Computed values

VZn7 (Fm-3m)
functional: PBEsol
volume of the conventional unit cell (Z = 4): 439.8 Å³
volume per atom: 13.74 Å³

W2CrSe4Te2 (P3m1)
functional: rVV10
remark: not the ground state; doubtful
volume of the conventional unit cell (9 atoms): 207.6 Å³

α-quartz-type FePO4 (P3121)
functional: PBEsol
remark: not the ground state
volume of the conventional unit cell (18 atoms): 255.4 Å³

wurtz-stannite Ag2CdSiS4
functional: PET-OMAD-S (machine-learned potential)
volume of the conventional unit cell: 344.2 Å³
number of atoms in the cell: 16

Zn4As2Se (P4_2/nmc)
functional: r2SCAN+rVV10
volume of the conventional unit cell (Z = 2): 288.1 Å³

LiHg2InTe4 (I-42m)
functional: r2SCAN+rVV10
volume of the conventional unit cell (16 atoms): 538.7 Å³

Mg5SSeTe3 (R3m)
functional: BEEF-vdW
volume of the conventional unit cell (hexagonal axes): 921.8 Å³
number of formula units Z: 3
volume per atom: 30.73 Å³

Nb6AlSn (Pm-3)
functional: OFR2
volume of the conventional unit cell: 141.6 Å³
number of formula units Z: 1
volume per atom: 17.70 Å³

CsGaS2-mC16
functional: PBE+D4
volume of the conventional unit cell (Z = 4): 502.1 Å³

RaSr3Ti4O12 (I4mm)
functional: r2SCAN+rVV10
volume of the conventional unit cell: 489.2 Å³
number of atoms in the cell: 40
volume per atom: 12.23 Å³

Y3N2 (C2/m)
functional: PBEsol
volume of the conventional unit cell: 179.1 Å³
number of atoms in the cell: 10

MgS (F-43m)
functional: BLYP
volume of the conventional unit cell: 189.7 Å³
number of atoms in the cell: 8